Simulation summary

Calculations on antiperovskite La3InO (Pm-3m) with r²SCAN+rVV10 yield a total magnetic moment of 0.00 μB/formula unit.

With r2SCAN, we obtain for Rb<sub>2</sub>AgCuF<sub>6</sub> (#225) a total magnetic moment per formula unit of 0.00 μB.